Simulation summary

| Formula | Symmetry | Method | Result |
|---|---|---|---|
| CaBi2Se4 | Cmcm | r²SCAN+rVV10 | mean Bader basin volume V_Bader of Ca 14.9 Å³; mean Bader basin volume V_Bader of Bi 23.3 Å³; mean Bader basin volume V_Bader of Se 33.8 Å³ |
| Ti4VH10 | I4/m, tetragonal | r²SCAN | mean Bader basin volume V_Bader of Ti 9.6 Å³; mean Bader basin volume V_Bader of V 9.9 Å³; mean Bader basin volume V_Bader of H 5.7 Å³ |
| Sr2NiScPO3 | P4/nmm, tetragonal | r²SCAN | mean Bader basin volume V_Bader of Sr 17.1 Å³; mean Bader basin volume V_Bader of Ni 12.8 Å³; mean Bader basin volume V_Bader of Sc 8.6 Å³; mean Bader basin volume V_Bader of P 22.5 Å³; mean Bader basin volume V_Bader of O 15.3 Å³ |
| CePtSi2 | Cmcm | r²SCAN | mean Bader basin volume V_Bader of Ce 20.3 Å³; mean Bader basin volume V_Bader of Pt 24.2 Å³; mean Bader basin volume V_Bader of Si 15.8 Å³ |
| K2U2HfS6 | C2/m, monoclinic | r²SCAN+rVV10 | mean Bader basin volume V_Bader of K 21.7 Å³; mean Bader basin volume V_Bader of U 21.0 Å³; mean Bader basin volume V_Bader of Hf 12.8 Å³; mean Bader basin volume V_Bader of S 32.4 Å³ |
| CoMn2RuN4 | P1, triclinic | r²SCAN | mean Bader basin volume V_Bader of Co 9.5 Å³; mean Bader basin volume V_Bader of Mn 9.0 Å³; mean Bader basin volume V_Bader of Ru 13.6 Å³; mean Bader basin volume V_Bader of N 10.8 Å³ |
| Ni8SiP2 | Immm, orthorhombic | r²SCAN | mean Bader basin volume V_Bader of Ni 10.2 Å³; mean Bader basin volume V_Bader of Si 10.6 Å³; mean Bader basin volume V_Bader of P 12.5 Å³ |
| BaRh3 | R-3m | r²SCAN | mean Bader basin volume V_Bader of Ba 22.1 Å³; mean Bader basin volume V_Bader of Rh 18.4 Å³ |
| Tl2AlF5 | Cmcm, orthorhombic | r²SCAN | mean Bader basin volume V_Bader of Tl 28.8 Å³; mean Bader basin volume V_Bader of Al 3.0 Å³; mean Bader basin volume V_Bader of F 14.3 Å³ |
| Ca2Co2O5 | P2/c, monoclinic | r²SCAN+U | mean Bader basin volume V_Bader of Ca 11.6 Å³; mean Bader basin volume V_Bader of Co 8.8 Å³; mean Bader basin volume V_Bader of O 13.7 Å³ |
| InNbTeO5(TeO3) | Pca21 | r²SCAN | mean Bader basin volume V_Bader of In 11.7 Å³; mean Bader basin volume V_Bader of Nb 9.2 Å³; mean Bader basin volume V_Bader of Te 16.5 Å³; mean Bader basin volume V_Bader of O 13.4 Å³ |
| Bi6MnSe10 | R-3m, rhombohedral | r²SCAN+rVV10 | mean Bader basin volume V_Bader of Bi 24.0 Å³; mean Bader basin volume V_Bader of Mn 13.3 Å³; mean Bader basin volume V_Bader of Se 31.7 Å³ |
| La6MnSb2 | P-62m | r²SCAN+rVV10 | mean Bader basin volume V_Bader of La 29.5 Å³; mean Bader basin volume V_Bader of Mn 32.8 Å³; mean Bader basin volume V_Bader of Sb 42.4 Å³ |
| LiBr7 | P-1, triclinic | r²SCAN+rVV10 | mean Bader basin volume V_Bader of Li 4.2 Å³; mean Bader basin volume V_Bader of Br 33.9 Å³ |
| Rb2AgYF6 | P21/c, monoclinic | r²SCAN | mean Bader basin volume V_Bader of Rb 26.1 Å³; mean Bader basin volume V_Bader of Ag 19.8 Å³; mean Bader basin volume V_Bader of Y 12.2 Å³; mean Bader basin volume V_Bader of F 16.8 Å³ |
| Rh4Zn3Ga | P4/mmm, tetragonal | r²SCAN | mean Bader basin volume V_Bader of Rh 16.1 Å³; mean Bader basin volume V_Bader of Zn 10.4 Å³; mean Bader basin volume V_Bader of Ga 10.8 Å³ |